Compound & Symmetry & Case & Theory & Result \\
\hline
CsTlHg$_{2}$Se$_{4}$ & I$\bar{4}$2m & ISPIN = 1 & HSE & atomic volume 33.4 Å^3/atom \\
Na$_{3}$CuFe$_{3}$O$_{8}$ & R$\bar{3}$m & - & r2SCAN+U & shortest Cu–O bond length 1.99 Å; shortest Fe–O bond length 2.01 Å; shortest Na–O bond length 2.35 Å \\
GaAl$_{2}$C & P6$_{3}$/mmc & - & r²SCAN & SC gap 0.36 meV; superconducting gap spread 150 %; London penetration length 45 nm; coherence length 370 nm; Sommerfeld constant γ including the electron-phonon factor (1 + λ) 2.3 mJ/(K² mol of formula units); Fermi-level density of states g(E$_{F}$) summed over spin 0.15 per eV per atom \\
iridium pernitride & P2$_{1}$/c & Li interstitial & r2SCAN, against HSE06's band edges & defect donor level below the conduction band edge 0.10 eV; deepest defect energy level (above the VBM or below the CBM, whichever is closer) 0.10 eV \\